{"formula": "barium calcium bismuth oxide (Ba₂CaBiO₆)", "sg": "Fm3̄m, cubic", "xc": "DFT (r2SCAN)", "highest O NQR frequency [MHz]": 0.972}
{"formula": "Sr-Mg-Zn-In compound SrMgZn₂In₂", "sg": "P3̄m1, trigonal", "xc": "DFT (r2SCAN)", "highest In NQR frequency [MHz]": 40.9}
{"formula": "bismuth copper nickel oxide (BiCu₃Ni₄O₁₂)", "sg": "Im3̄, cubic", "xc": "r2SCAN+U", "highest O NQR frequency [MHz]": 2.43}